Calculated properties

When Mg₂NiAs₂ (magnesium nickel arsenide) in P6₃/mmc is calculated with DFT (r2SCAN), the absorption cross section per unit volume of a small sphere in water from 400 to 700 nm is 19 μm²/μm³ and the absorption cross section per unit volume of a small sphere in water from 700 to 1350 nm is 8.5 μm²/μm³.